formula & symmetry & theory & result \\
\hline
cubic Laves phase LaAl$_{2}$ & - & optB88-vdW & cell volume V (Z = 8) 551.2 Å³ \\
ZrSiTe & P4/nmm & rVV10 & cell volume V 139.1 Å³; number of atoms in the cell 6 \\
CdZn$_{2}$STe$_{2}$ & C222 & SOGGA & cell volume V (12 atoms) 283.4 Å³ \\
Nb$_{2}$AlC & R3m & DFT-PBEsol & cell volume V (hexagonal axes, Z = 3) 171.9 Å³ \\
K$_{3}$LaNd$_{2}$Te$_{6}$ & C2/m & r2SCAN+rVV10 & cell volume V 897.1 Å³; number of formula units Z 2 \\
Mg3Te2Se & Immm & r2SCAN+SOC & cell volume V 292.6 Å³; number of atoms in the cell 12 \\
B2 IrAl & - & DFT-PBEsol & cell volume V 26.71 Å³; number of formula units Z 1 \\
NaSr3Ta2O9 & P-3m1 & DFT-PBEsol & cell volume V (15 atoms) 202.9 Å³ \\
CsCl-type RuSi & Pm-3m & AM05 & cell volume V 24.51 Å³; number of atoms in the cell 2 \\
Mg$_{4}$PdO$_{6}$ & R$\bar{3}$c & DFT-PBE & cell volume V (hexagonal axes, 66 atoms) 736.2 Å³ \\
HgCuSe$_{2}$ & P3m1 & PET-OMAD-S (machine-learned potential) & cell volume V 189.5 Å³; number of atoms in the cell 8 \\
Li$_{2}$MgCdBi$_{2}$ & P$\bar{4}$m2 & r2SCAN+D3(BJ) & cell volume V 155.3 Å³; number of atoms in the cell 6 \\
MgO & P4$_{2}$/mnm & PET-OMAD-S (machine-learned potential) & cell volume V 99.70 Å³; number of atoms in the cell 8; volume per atom 12.46 Å³ \\
CaGaAl & P63mc & DFT-r2SCAN & cell volume V (Z = 2) 129.8 Å³ \\
PbGeSeS$_{3}$ & P1 & DFT-PBEsol & cell volume V (Z = 1) 160.1 Å³ \\
LiMg$_{15}$Al$_{2}$Te$_{18}$ & P$\bar{1}$ & DFT-r2SCAN & cell volume V (Z = 2) 2416 Å³ \\